Crystal; Symmetry; Method; Magnetic moment [μB per formula unit]
zinc molybdate; P2/c; r²SCANh; 0.00